Compound	Space group	Case	Method	Remark	Density of electronic states g(E) within roughly 0.4 eV on either side of the Fermi level [states/eV per atom]
Nb$_{2}$Pd$_{4}$TlGa	Pmmm	-	HSE06	-	0.537
Sr$_{2}$Zn$_{4}$GaSn$_{3}$	P$\bar{4}$m2	In atom occupying a Sn lattice site ($\mathrm{In_{Sn}}$) (4-fold site), 1 in 12	r2SCAN+D3(BJ)-ATM	-	0.251
TiSi2	C2/c	Ta substituting for Ti, 1 in 10	vdW-DF-cx	-	0.313
Mo$_{3}$SnS$_{6}$Se$_{2}$	P3m1	Al atom occupying a Sn lattice site ($\mathrm{Al_{Sn}}$), 1 in 4	GFN1-xTB (tight binding)	-	0.275
NiPt$_{3}$TiSi$_{3}$	Cmm2	-	PBEsol	-	0.534
RhPdCuIn	F$\bar{4}$3m	neutral In-site vacancy ($\mathrm{V_{In}}$), 32-atom cell	MS-PBEl	-	0.734
La$_{2}$Pt$_{3}$InGa$_{4}$	P$\bar{4}$m2	-	PBEsol	-	0.566
MgMo2O5	Cmcm	S substituting for O (next to 1 Mg and 3 Mo), 1 in 30	HSE06	doubtful: the cell isn't fully relaxed	0.113
InAl$_{5}$N$_{4}$P$_{2}$	P3m1	-	r²SCAN	-	0.110
La$_{2}$Pd$_{3}$AuAs$_{4}$	P$\bar{4}$m2	neutral Pd-site vacancy ($\mathrm{V_{Pd}}$) (5-fold site), 30-atom cell	r²SCAN	-	0.385
LaPdGa	P31m	In atom occupying a Ga lattice site ($\mathrm{In_{Ga}}$), 1 in 9	r2SCAN+SOC	-	0.595
SnSi$_{4}$C$_{3}$Ge$_{2}$	P3m1	neutral antisite Si on the Ge sublattice ($\mathrm{Si_{Ge}}$) (site 2 of 2), 30-atom cell	r²SCAN	-	0.132